DFT results

Calculations on Sc$_2$RuAl$_3$ (P6$_3$/mmc, No. 194) with DFT-PBEsol yield a net moment of 0.00 μB/formula unit. With DFT-r2SCAN, we obtain for Mg$_3$Pd$_3$Au$_2$ (Pbam, No. 55) a net moment of 0.00 μB/formula unit. With DFT-r2SCAN, we obtain for RbKCu$_2$Se$_4$ (P4/m, No. 83) a net moment of 0.00 μB/formula unit. Calculations on FeCo$_5$Ga$_6$ (Immm, No. 71) with DFT-r2SCAN yield a net moment of 0.00 μB/formula unit.